Simulation summary

formula  space group  theory  remark  result
TiSO5  Pnma  DFT-PBEsol  -  unit-cell volume 384.6 Å³; number of formula units Z 4; volume per atom 13.74 Å³
Ba3SbClBr2  P4/mmm  DFT-PBEsol  -  unit-cell volume 292.9 Å³; number of atoms in the cell 7; volume per atom 41.84 Å³
InScN2  Cm  DFT-PBEsol  -  unit-cell volume 353.5 Å³; number of formula units Z 6; volume per atom 14.73 Å³
B2 CoAl  Pm-3m  DFT-r2SCAN  -  unit-cell volume (Z = 1) 22.46 Å³
pyrochlore Lu2Ti2O7  Fd-3m  r²SCAN+rVV10  -  unit-cell volume (88 atoms) 996.2 Å³
Ca2BeReN4  I-4  r²SCAN+rVV10  -  unit-cell volume (Z = 2) 200.0 Å³
K2BiSbF12  Cmmm  DFT-PBE  -  unit-cell volume (32 atoms) 592.0 Å³; volume per atom 18.50 Å³
CaRhCl6  R-3m  DFT-PBEsol  doubtful  unit-cell volume (hexagonal axes, 24 atoms) 719.4 Å³
Au2AgCu2Sn  P-4m2  PET-OMat-S (machine-learned potential)  -  unit-cell volume (6 atoms) 118.4 Å³
TlIn4Cl2Br3  C2/m  optB88-vdW  -  unit-cell volume (Z = 2) 708.4 Å³; volume per atom 35.42 Å³
NiAl3Si2O10  Pca21  DFT-r2SCAN  -  unit-cell volume (Z = 4) 673.3 Å³
NdInOSe2  P4/nmm  DFT-HSE06  -  unit-cell volume (Z = 2) 221.6 Å³; volume per atom 22.16 Å³
Co3PtNi2  C2/m  PET-OMat-S (machine-learned potential)  -  unit-cell volume (12 atoms) 141.2 Å³
Pb2Sn2TeSSe2  P4/mmm  PET-OMat-S (machine-learned potential)  -  unit-cell volume 711.2 Å³; number of formula units Z 3; volume per atom 29.64 Å³
NiCo6Ag  P4/mmm  DFT-PBEsol  -  unit-cell volume (Z = 1) 89.30 Å³
NaNiO2  P21/c  r²SCAN+rVV10  -  unit-cell volume 77.22 Å³; number of formula units Z 2
AgPtH2Cl8  C2/m  r²SCAN+rVV10  -  unit-cell volume 526.8 Å³; number of atoms in the cell 24
SrNi2S4  P21/m  DFT-r2SCAN  -  unit-cell volume (14 atoms) 268.4 Å³; volume per atom 19.17 Å³
Os3IrGaSi3  R3  r²SCAN+rVV10  -  unit-cell volume (hexagonal axes) 326.2 Å³; number of formula units Z 3
chalcopyrite AgGaS2  -  mBEEF  -  unit-cell volume 349.3 Å³; number of atoms in the cell 16
SrAu2Ga  R-3m  SCAN  -  unit-cell volume (hexagonal axes) 278.3 Å³; number of atoms in the cell 12
ScB7N8  Amm2  GFN1-xTB (tight binding)  -  unit-cell volume 277.4 Å³; number of atoms in the cell 32; volume per atom 8.669 Å³
Na2CrH5  Pnma  DFT-r2SCAN  -  unit-cell volume (32 atoms) 339.5 Å³; volume per atom 10.61 Å³
TaMo5Te8  P31  DFT-r2SCAN  -  unit-cell volume (Z = 3) 1117 Å³